First-principles data

Calculations on BaSnWO6 (P312, No. 149) with r2SCAN yield a unit cell volume (Z = 1) of 141.8 Å³ and a volume per atom of 15.76 Å³.

Calculations on Hf3Sn5B4N4 (Cm) with PET-OMat-S (machine-learned potential) (remark: doubtful: it relaxed to a cell whose proportions differ from the given one's by over 8%) yield a unit cell volume of 552.6 Å³, a number of formula units Z of 2 and a volume per atom of 17.27 Å³.

With r2SCAN, we obtain for Al4BAs5 (R3m, No. 160) a unit cell volume (hexagonal axes, 30 atoms) of 634.2 Å³ and a volume per atom of 21.14 Å³.

Calculations on InSbS4 (P2/m, No. 10) with r2SCAN yield a unit cell volume (Z = 1) of 146.3 Å³.

Calculations on InAlGaP2As (C2) with PET-OMAD-S (machine-learned potential) yield a unit cell volume (24 atoms) of 545.2 Å³.

Calculations on InS (indium monosulfide) (Fmm2, No. 42) with HSE06+D3 yield a unit cell volume of 434.5 Å³ and a number of atoms in the cell of 16.

Calculations on ScPdCu3Ni (R3m, No. 160) with PET-OMat-S (machine-learned potential) yield a unit cell volume (hexagonal axes, 18 atoms) of 243.4 Å³ and a volume per atom of 13.52 Å³.

With PBEsol, we obtain for Cs2TlBiCl6 (Fm-3m) a unit cell volume of 1443 Å³, a number of formula units Z of 4 and a volume per atom of 36.08 Å³.

With PET-OMat-S (machine-learned potential), we obtain for PtPdSi (P4/nmm) a unit cell volume (Z = 2) of 91.85 Å³.

Calculations on SnO2 (P21/c) with r2SCAN+rVV10 yield a unit cell volume (Z = 6) of 213.1 Å³.

With HSE06, we obtain for SrAg3Ga2 (P6/mmm) a unit cell volume (Z = 1) of 127.8 Å³.

With r2SCAN, we obtain for KCa2ReN4 (Pmn2_1, No. 31) a unit cell volume of 280.6 Å³ and a number of atoms in the cell of 16.

Calculations on B2AsSb (R3m) with LDA yield a unit cell volume (hexagonal axes) of 188.4 Å³ and a number of atoms in the cell of 12.

With r2SCAN, we obtain for Ag11Mg11Fe3AlO3F39 (P1, No. 1) a unit cell volume of 816.0 Å³ and a number of formula units Z of 1.

With SevenNet-l3i5 (machine-learned potential), we obtain for MgZnSn2O6 (R3, No. 146) a unit cell volume (hexagonal axes) of 355.0 Å³ and a number of formula units Z of 3.

Calculations on Sr4NiAu (P2_1/c, No. 14) with r2SCAN yield a unit cell volume of 899.8 Å³, a number of formula units Z of 4 and a volume per atom of 37.49 Å³.

With PET-OMat-S (machine-learned potential), we obtain for CuRuSeTe (R3m) a unit cell volume (hexagonal axes, 12 atoms) of 227.8 Å³ and a volume per atom of 18.99 Å³.

Calculations on KBa2ScS4 (Cmmm) with r2SCAN+rVV10 yield a unit cell volume (Z = 2) of 450.6 Å³ and a volume per atom of 28.16 Å³.

Calculations on LaZnSbO (P4/nmm, No. 129) with HSE06 yield a unit cell volume (Z = 2) of 171.8 Å³.

Calculations on NbC (niobium carbide) (P6_3/mmc, No. 194) with PBEsol yield a unit cell volume (Z = 4) of 90.11 Å³.

With PET-MAD-S 1.6 (machine-learned potential), we obtain for BeCuAgGeS4 (I-4, No. 82) a unit cell volume of 295.6 Å³, a number of atoms in the cell of 16 and a volume per atom of 18.47 Å³.

With r2SCAN, we obtain for TiV6W5 (Immm, No. 71) a unit cell volume of 348.2 Å³, a number of formula units Z of 2 and a volume per atom of 14.51 Å³.

Calculations on Cs4InBr5 (I4, No. 79) with r2SCAN+rVV10 yield a unit cell volume of 881.8 Å³ and a number of atoms in the cell of 20.

With r2SCAN, we obtain for Li3LuSb2 (P-3m1) a unit cell volume (6 atoms) of 123.9 Å³.

Calculations on CaZrCo2 (P4/mmm, No. 123) with HSE06 (remark: doubtful) yield a unit cell volume (Z = 1) of 78.88 Å³ and a volume per atom of 19.72 Å³.

With r2SCAN, we obtain for AgGaSe2 (silver gallium selenide) (Ama2, No. 40) a unit cell volume (32 atoms) of 804.9 Å³.

Calculations on CaSnTe2 (P4/mmm, No. 123) with LDA yield a unit cell volume (Z = 1) of 122.1 Å³.

Calculations on Bi2O2S (bismuth oxysulfide) (Pnnm, No. 58) with r2SCAN+rVV10 yield a unit cell volume (Z = 2) of 176.1 Å³ and a volume per atom of 17.61 Å³.

With r2SCAN, we obtain for RbKNbF6 (P-31c, No. 163) a unit cell volume (18 atoms) of 351.5 Å³.

With PBEsol, we obtain for SrIrGe3 (I4mm) a unit cell volume of 199.1 Å³ and a number of formula units Z of 2.

With TM, we obtain for MgIn2SnN4 (I-42m, No. 121) a unit cell volume of 236.6 Å³ and a number of atoms in the cell of 16.

Calculations on hcp magnesium with revTPSS yield a unit cell volume of 45.25 Å³, a number of atoms in the cell of 2 and a volume per atom of 22.63 Å³.